First-principles data

Within MACE-MPA-0 (machine-learned potential), tetragonal K3NbO4 (I4/mmm) is found to have a VRH shear modulus G of 36.36 GPa, an E_Hill of 92.09 GPa, an elastic constant C11 of 143.4 GPa, an elastic constant C12 of 42.61 GPa, an elastic constant C13 of 40.58 GPa and an elastic constant C33 of 79.91 GPa.